PBEsol run on kesterite CdCu2GeSe4 finished: conventional cell volume = 364.6 Å³, number of formula units Z = 2, volume per atom = 22.79 Å³
r²SCAN run on MnCo2B [I-4] finished: volume of the unit cell = 313.6 Å³, number of formula units Z = 8, volume per atom = 9.800 Å³
PET-OMat-S (machine-learned potential) run on WRu [P4_2/mmc] finished: unit cell volume (8 atoms) = 122.6 Å³
r²SCAN run on TaW2Si6 [C222] finished: cell volume V = 246.1 Å³, number of formula units Z = 2
rev-vdW-DF2 run on HfPtSe2Te2 [P-3m1] finished: unit cell volume (6 atoms) = 149.5 Å³, volume per atom = 24.91 Å³
r2SCANh run on La3CuSiS7 [P6_3] finished: unit cell volume = 542.2 Å³, number of formula units Z = 2
PBEsol run on TlCuIn2S4 [I-42m] finished: unit cell volume (16 atoms) = 401.9 Å³
Stillinger-Weber (force field) run on CdHgSTe [R3m] finished: volume of the unit cell (hexagonal axes, 12 atoms) = 349.4 Å³
PET-MAD-S 1.6 (machine-learned potential) run on Cu2ZnSnSe3Te [Cm] finished: volume of the conventional unit cell (Z = 2) = 392.0 Å³, volume per atom = 24.50 Å³
PET-OMAD-S (machine-learned potential) run on Al2Ga2NAs3 [Pm] finished: unit-cell volume (8 atoms) = 154.7 Å³
LDA run on Ge3SnO8 [P2/m] finished: volume of the unit cell = 118.1 Å³, number of formula units Z = 1
PET-OMat-S (machine-learned potential) run on Ga3Al3P4As2 [P3m1] finished: unit cell volume = 261.1 Å³, number of atoms in the cell = 12, volume per atom = 21.76 Å³
PBE run on HfZrSi2O8 [C222] finished: cell volume = 278.3 Å³, number of formula units Z = 2, volume per atom = 11.60 Å³
r²SCAN run on WTa2Nb4 [C2/m] finished: unit-cell volume = 247.3 Å³, number of atoms in the cell = 14, volume per atom = 17.66 Å³
r2SCAN+rVV10 run on Al2VTe4 [R-3m] finished: cell volume V (hexagonal axes, 21 atoms) = 627.1 Å³
PET-OMat-S (machine-learned potential) run on NbAu3Zn2 [P4/mmm] finished: unit cell volume = 100.3 Å³, number of atoms in the cell = 6, volume per atom = 16.72 Å³
vdW-DF3-opt2 run on Ru2IrAg [Pmmm] finished: volume of the unit cell (4 atoms) = 58.43 Å³
r2SCAN+rVV10 run on Rb2ThI5Cl [I4mm] finished: conventional cell volume (18 atoms) = 796.1 Å³
r2SCAN+rVV10 run on BaICl [Pnma] finished: unit cell volume (12 atoms) = 476.6 Å³
PBEsol run on Ba2LaTaO6 [C2/m] finished: unit cell volume (Z = 2) = 316.9 Å³
PET-OMat-S (machine-learned potential) run on CoPtGe [F-43m] finished: unit-cell volume (Z = 4) = 182.4 Å³
r2SCAN0 run on Heusler Rh2CuSn [Fm-3m] finished: volume of the conventional unit cell = 228.0 Å³, number of formula units Z = 4
PBEsol run on W2Al [I4/mcm] finished: conventional cell volume (Z = 4) = 181.3 Å³, volume per atom = 15.11 Å³
r²SCAN run on Ti2NiPtAl2 [P-6m2] finished: cell volume (6 atoms) = 87.90 Å³
Hartree-Fock+SOC run on Li3Sc3Ag3Al2Ga [Imm2] finished: unit cell volume (Z = 2) = 444.3 Å³
MACE-MPA-0 (machine-learned potential) run on TaWMo [Fmm2] finished: cell volume = 199.8 Å³, number of formula units Z = 4, volume per atom = 16.65 Å³
PBEsol run on B5As2Sb3 [Imm2] finished: unit cell volume (20 atoms) = 320.7 Å³
GFN1-xTB (tight binding) run on GeSi2 [Imma] finished: volume of the unit cell (12 atoms) = 272.3 Å³, volume per atom = 22.69 Å³
HSE06 run on CaLa2Ru [R-3m] finished: conventional cell volume (hexagonal axes) = 434.9 Å³, number of atoms in the cell = 12
PBEsol run on Zn4AlGaO7 [P6_3/mmc] finished: unit cell volume (26 atoms) = 286.4 Å³
r²SCAN run on RuIr3 [I4/mmm] finished: unit cell volume = 112.1 Å³, number of formula units Z = 2, volume per atom = 14.01 Å³
r2SCAN+U run on KSrFeF6 [P312] finished: conventional cell volume = 148.2 Å³, number of atoms in the cell = 9